{"formula": "(Nb2O5)0.29(TiO2)0.551(La2O3)0.159 glass", "xc": "r2SCAN", "remark": "a learned potential made the glass", "static dielectric constant": 25.015}
{"formula": "Si13Sb24Te63 glass", "xc": "r2SCAN", "remark": "a learned potential made the glass", "static dielectric constant": 27.273}